Calculated properties

formula; symmetry; system; functional; remark; result
BaScRhO6; P312; -; r2SCAN; -; net magnetic moment μ 0.22 μB per atom
monoclinic NaUCl6; No. 12; -; r2SCAN+rVV10 shifted to the HSE06 gap; -; "absorption threshold for vertical transitions at α = 1 μm⁻¹ 4.78 eV; theoretical onset–gap separation (E_onset − E_gap) 1.08 eV; absorption threshold for vertical transitions at α = 10 μm⁻¹ 4.87 eV; α at 589 nm (direct transitions only) 0.00 per μm; maximum theoretical PV efficiency for a 0.5-micrometer-thick absorber (direct absorption only) 0.1 %"
orthorhombic La3Rh4Ge4; No. 71; -; r2SCAN; -; "slope of ω(P) for the highest-energy phonon 4.5 cm-1/GPa; −∂ln ν/∂ln V for the topmost phonon mode 2.10; lowest Grüneisen parameter among modes from 50 cm-1 upward 1.1; incompressibility 117 GPa"
hexagonal LaPdCd; No. 189; (10-10) slab, d_slab = 19.8 Å; HSE06; -; DOS within ~0.2 eV of E_F 0.615 states/eV per atom
wurtz-kesterite Cu2ZnSiS4; -; n-type conduction; r2SCAN + spin-orbit coupling; -; "peak τ-scaled power factor σS²/τ at 300 K 12 ×10¹⁰ W/(m K² s); peak τ-scaled power factor σS²/τ at 600 K 31 ×10¹⁰ W/(m K² s); peak τ-scaled power factor σS²/τ at 900 K 50 ×10¹⁰ W/(m K² s)"
monoclinic K2Hg3Te2; No. 12; -; r2SCAN+rVV10; -; "electron DOS effective mass 0.32 m_e; N_C (300 K) 4.6e+18 cm^-3; energy distance from the lowest conduction band to the next 1.19 eV; hole effective mass 0.99 m_e; density of states effective mass of holes 1.9 m_e; effective density of states for holes at T = 300 K 6.7e+19 cm^-3"
tetragonal La2Ni4InP3; No. 115; -; r2SCAN; -; volume per atom 16.4 A^3/atom
YCoO3; Pnma; Zr on Y's site, in equilibrium with the phases into which the crystal would decompose; r2SCAN with HSE06 band edges; -; defect formation energy at the valence band maximum (q = +1) -1.34 eV
orthorhombic Zr3CoCu2; No. 65; -; r2SCAN; -; "bulk resistivity times mean free path along the axis where the product is largest 16.1 ×10⁻¹⁶ Ω m²; spin polarization P of the electric current -41 %"
C14H16N2O2; C2/c; -; r2SCAN+rVV10; -; volume per atom 8.7 A^3/atom
monoclinic CsRb2TcBr8; No. 10; -; r2SCAN+rVV10; -; "electric field gradient V_zz at Cs 4.59 ×10²¹ V/m²; η of the EFG at Cs 0.09; modulus of the cesium nuclear quadrupole coupling e²Qq/h 0.381 MHz; highest NQR transition frequency for Cs 0.082 MHz; electric field gradient V_zz at Rb -2.61 ×10²¹ V/m²; η of the EFG at Rb 0.21"
orthorhombic CaTi2O5; No. 63; -; HSEsol; -; "theoretical direct band gap 4.15 eV; volumetric mass density 3.94 g/cm3; decomposition energy ΔE_d (compound minus competing phases) 25 meV/atom"
hexagonal BaLaS2; No. 194; -; r2SCAN+rVV10; -; "reflectivity at 450 nm 9 %; reflectivity at 550 nm 10 %; reflectivity at 633 nm 9 %; reflectivity at 650 nm 7 %"
celestine (SrSO4); Pnma; holes; r2SCAN + spin-orbit coupling; -; "S at carrier concentration 1e+18 cm⁻³ and T = 900 K 859 μV K⁻¹; S at carrier concentration 1e+19 cm⁻³ and T = 900 K 661 μV K⁻¹; S at carrier concentration 1e+20 cm⁻³ and T = 900 K 463 μV K⁻¹; S at carrier concentration 1e+21 cm⁻³ and T = 900 K 267 μV K⁻¹"
rhombohedral AlTi4Si2N8; No. 160; wavelength: 555, thickness: 200; PBEsol; -; "minimum ħω_p over polarizations 0.08 eV; intermediate principal plasma energy normalized to the largest 1; width of the transparency window above the lowest plasmon 0.04 eV; reflectance at 555 nm 15 %; plasmonic quality factor −ε_1/ε_2 at 555 nm 0.00; CIE 1976 lightness (L*) 46"
La6GeSb2Se3; C2/m; -; r2SCAN+rVV10; -; "reflectivity at 450 nm 32 %; reflectivity at 550 nm 31 %; reflectivity at 633 nm 29 %; reflectivity at 650 nm 29 %"
monoclinic Sr3CaN2; No. 12; -; r2SCAN+rVV10; -; "shear modulus 11.6 GPa; elastic modulus (E) 30.7 GPa; Poisson's ratio ν 0.33; volumetric mass density 3.28 g/cm3; bulk modulus (K) 27.6 GPa; elastic anisotropy (universal index) 15"
PrPt2B2C; I4/mmm; -; r2SCAN; -; "mean atoms-in-molecules (AIM) basin volume for Pr 17.9 Å^3; mean atoms-in-molecules (AIM) basin volume for Pt 18.4 Å^3; mean atoms-in-molecules (AIM) basin volume for B 5.2 Å^3; mean atoms-in-molecules (AIM) basin volume for C 15.1 Å^3"
elpasolite (K2NaAlF6); -; positive charge carriers (holes); HSE06 + spin-orbit coupling; The holes are so heavy that they may hop rather than move in bands, which the calculation assumes; "peak τ-scaled power factor σS²/τ at 300 K 28 ×10¹⁰ W/(m K² s); peak τ-scaled power factor σS²/τ at 600 K 31 ×10¹⁰ W/(m K² s); peak τ-scaled power factor σS²/τ at 900 K 29 ×10¹⁰ W/(m K² s)"
Tl2Cu3Br8; C2/m; -; r2SCAN+U+rVV10; -; "mean atoms-in-molecules (AIM) basin volume for Tl 23.9 Å^3; mean atoms-in-molecules (AIM) basin volume for Cu 13.5 Å^3; mean atoms-in-molecules (AIM) basin volume for Br 32.6 Å^3"
tetragonal Cu2GaBSe4; No. 82; -; PBEsol; -; "aggregate compressional wave velocity V_P 4.856 km/s; isotropic aggregate V_S 2.602 km/s; Θ_D (elastic) 324.3 K"
orthorhombic LuScS2BrCl; No. 25; -; LDA; -; lowest zone-center optical phonon frequency (negative if imaginary) 53.99 cm-1
cubic KY3F10; -; Y self-interstitial; r2SCAN with HSE06 band edges; -; "ZPL energy for hole capture by the +2 charge state 6.47 eV; E_rel (h⁺ capture at q = +2) 1.32 eV; mean phonon energy ħω for hole capture at q = +2 46 meV; HR factor S, lower limit (h⁺ capture, charge state +2) 28.4; crossing-point barrier for nonradiative multiphonon hole capture by the center in charge state +2 5.06 eV; PL peak position for radiative hole capture by the +2 charge state 5.16 eV"
monoclinic FeTaTe2; No. 8; -; r2SCAN+rVV10 shifted to the HSE06 gap; -; "theoretical onset–gap separation (E_onset − E_gap) 0.17 eV; absorption threshold for vertical transitions at α = 10 μm⁻¹ 0.35 eV; α at 589 nm (direct transitions only) 29 per μm; maximum theoretical PV efficiency for a 0.5-micrometer-thick absorber (direct absorption only) 0.2 %"
orthorhombic CdZrO3; No. 62; at a pressure of 10 GPa; HSE06; -; theoretical direct band gap 4.469 eV
Cs3RbSe2; P-4m2; -; HISS+SOC; -; theoretical electronic band gap 2.81 eV
SiO2; Ibam; -3.6% uniaxial strain along [100], other dimensions held; non-SCC DFTB (tight binding); -; "energy difference ΔE with respect to the unstrained lattice 2.600 meV/atom; uniaxial tensile stress (negative in compression) -1.804 GPa"
tetragonal HfAgGe2; No. 129; (101) slab, d_slab = 7.1 Å; HSE06; doubtful; electron work function 4.76 eV
tetragonal Sr4As2O; No. 139; -; r2SCAN+rVV10 with HSE06 band edges; -; "p-type pinning level above the valence band edge -0.25 eV; n-type pinning energy below the conduction band minimum -0.52 eV"
orthorhombic Na2AuBi; No. 63; -; r2SCAN+rVV10; -; "Pugh's ratio B/G 1.98; longitudinal speed of sound 2.56 km/s; transverse elastic wave velocity v_t 1.41 km/s; average elastic wave velocity v_m 1.57 km/s; Debye temperature T_D 158 K; minimal lattice thermal conductivity (k_min) 0.34 W/mK"
tetragonal K2Ga3; No. 139; -; GW (G₀W₀@PBE); -; theoretical electronic band gap 0.76 eV
orthorhombic TmAu3; No. 59; -; B3LYP; -; formation energy per atom -0.79 eV/atom